Sn1 Te8 V1 W2 (No. 156)
functional: r²SCAN+rVV10
remark: another spin order may be lower
total magnetic moment per formula unit: 1.36 μB